Simulation summary

Calculations on KVO2 (space group I-42d) with DFT-r2SCAN yield a unit cell volume (16 atoms) of 248.2 Å³ and a volume per atom of 15.51 Å³.
With r2SCAN+U, we obtain for tetragonal Mg14NiVO16 (space group #123) a unit cell volume (32 atoms) of 298.9 Å³.
With PET-OMat-S (machine-learned potential), we obtain for orthorhombic LaZnGa (space group #44) a unit cell volume of 274.0 Å³ and a number of atoms in the cell of 12.
With optB86b-vdW, we obtain for rhombohedral RaPdCl6 (space group #166) a unit cell volume (hexagonal axes, Z = 3) of 614.8 Å³.
With r2SCAN+rVV10, we obtain for BaGeO(TeO3)2 (space group C2) a unit cell volume (44 atoms) of 629.2 Å³.
With PET-MAD-S 1.6+D3(BJ) (machine-learned potential), we obtain for BiSb3Se3Te3 (space group Cm) a unit cell volume of 608.3 Å³, a number of atoms in the cell of 20 and a volume per atom of 30.41 Å³.
Calculations on orthorhombic ZrPt (space group #63) with OFR2 yield a unit cell volume of 151.0 Å³ and a number of formula units Z of 4.
With DFT-PBE, we obtain for tetragonal PbCaCu2Se4 (space group #123) a unit cell volume (Z = 1) of 192.3 Å³.
With DFT-PBEsol, we obtain for L12 Au3Li a unit cell volume (Z = 1) of 63.13 Å³.
With AM05, we obtain for wurtzite ZnO a unit cell volume (4 atoms) of 47.43 Å³.
Calculations on tetragonal ordered PbZr0.25Ti0.75O3 (space group #107) with DFT-r2SCAN yield a unit cell volume of 536.8 Å³, a number of atoms in the cell of 40 and a volume per atom of 13.42 Å³.
Calculations on cubic Cs6MgSi8 (space group #205) with DFT-r2SCAN yield a unit cell volume of 2487 Å³ and a number of formula units Z of 4.
Calculations on tetragonal Rb2WCl6 (space group #139) with r2SCAN+rVV10 yield a unit cell volume (18 atoms) of 485.3 Å³.
With r2SCAN+rVV10, we obtain for monoclinic CoRhZrTe6 (space group #8) a unit cell volume (Z = 2) of 470.7 Å³.
Calculations on monoclinic Dy2CoCrO6 (space group #14) with DFT-r2SCAN yield a unit cell volume of 211.2 Å³ and a number of atoms in the cell of 20.
Calculations on tetragonal ordered AgIn0.5Ga0.5 (space group #123) with DFT-r2SCAN yield a unit cell volume of 75.21 Å³, a number of atoms in the cell of 4 and a volume per atom of 18.80 Å³.